First-principles data

the RPA on the bulk modulus (on r2SCAN's orbitals) gives ThNiIn in P-62m a RPA bulk modulus of 107 GPa.
the RPA on the bulk modulus (on r2SCAN's orbitals) predicts that Zr<sub>2</sub>ZnN in Cmcm has a RPA bulk modulus of 149 GPa.
the RPA on the bulk modulus (on r2SCAN's orbitals) gives rock-salt ScAs in Fm-3m a RPA bulk modulus of 91 GPa.